Computed values

Within r2SCAN, EuCuP in P63/mmc is found to have a net magnetic moment μ of 2.3 μ_B/atom.
A (100) film of Sc2Al3Ge2 (about 10 Å thick (on the ordered crystal's own axes), with In for the outermost Al) was studied in mBEEF, where its E$_{vac}$ − E$_F$ equals 4.2 eV.
TiNb$_2$Ge in Cmcm, #63 was studied in r2SCAN, where its ω$_p$ equals 3.68 eV, its root mean square (RMS) electron velocity on the Fermi surface equals 3.80 ×10⁵ m/s, its product of electrical resistivity ρ and carrier mean free path λ equals 15.0 ×10⁻¹⁶ Ω m², its minimum plasma energy ħω_p equals 2.61 eV, its maximum plasma frequency equals 4.30 eV and its product of bulk resistivity and mean free path (ρ$_{0λ}$) along the optimal axis equals 11.5 ×10⁻¹⁶ Ω m².
Within r²SCAN with HSE06 band edges, a substitutional Li impurity at the Cd site in Cu$_2$CdSiSe$_2$S$_2$ in C2, #5 (under the most favorable growth conditions for the defect) is found to have a defect formation energy with E$_F$ halfway between the VBM and CBM of -0.06 eV.
Within r2SCAN, a P interstitial in Ta$_3$Al$_2$N in P4$_1$32, #213 (remark: with one N atom pushed out of its site, with the framework broken) is found to have a P binding energy (one added atom) of -3.38 eV.
Within r2SCAN, SrNiCuGe$_2$ in I$\bar{4}$m2, #119 is found to have a number of 4p electrons per germanium atom in filled states of 3.4 and an occupied Ge 4p band centre relative to E$_F$ of -2.93 eV.
Within r²SCAN with HSE06 band edges, a substitutional Al impurity at the Si site in zircon-type HfSiO$_4$ (remark: further charges may be stable) is found to have a zero-phonon transition energy for electron capture by the q = 0 defect of 6.09 eV, a reorganization energy for electron capture by the q = 0 defect of 1.23 eV, an average vibrational quantum for electron capture by a centre of charge 0 of 61 meV, a lower bound on the Huang–Rhys factor S for electron capture in charge state 0 of 20.2, a configuration-coordinate crossing-point barrier for electron capture by the 0 charge state of 4.79 eV and a PL band maximum ħω_max for radiative capture of a CBM electron in charge state 0 of 4.86 eV.
LaYSc$_2$ in Fm$\bar{3}$m, #225 was studied in r2SCAN, where its ratio of absorption cross-section to particle volume for a small sphere suspended in water at wavelengths of 400 to 700 nm equals 19 μm²/μm³ and its ratio of absorption cross-section to particle volume for a small sphere suspended in water at wavelengths of 700 to 1350 nm equals 6.5 μm²/μm³.